[r2SCAN+rVV10] InAsS3 [Pnma]: Cv (T = 50 K) = 33.5 J/(mol K), Cv (T = 100 K) = 70.0 J/(mol K), Cv (T = 200 K) = 104.0 J/(mol K), Cv (T = 298 K) = 114.5 J/(mol K), Cv (T = 600 K) = 122.0 J/(mol K), Cv (T = 1000 K) = 123.5 J/(mol K)
[r2SCAN+rVV10] Fr₂Ag₂ZrSe₄ [C222]: Cv (T = 50 K) = 123.3 J/(mol K), Cv (T = 100 K) = 178.2 J/(mol K), Cv (T = 200 K) = 209.7 J/(mol K), Cv (T = 298 K) = 216.9 J/(mol K), Cv (T = 600 K) = 222.3 J/(mol K), Cv (T = 1000 K) = 224.1 J/(mol K)
[r2SCAN+rVV10] TlHoTe₂ [R-3m]: Cv (T = 50 K) = 63.6 J/(mol K), Cv (T = 100 K) = 87.6 J/(mol K), Cv (T = 200 K) = 96.4 J/(mol K), Cv (T = 298 K) = 98.4 J/(mol K), Cv (T = 600 K) = 99.2 J/(mol K), Cv (T = 1000 K) = 99.6 J/(mol K)
[r²SCAN] In₂Ga₃P₃S₃ [Pmm2]: Cv (T = 50 K) = 69 J/(mol K), Cv (T = 100 K) = 136 J/(mol K), Cv (T = 200 K) = 216 J/(mol K), Cv (T = 298 K) = 244 J/(mol K), Cv (T = 600 K) = 266 J/(mol K), Cv (T = 1000 K) = 272 J/(mol K)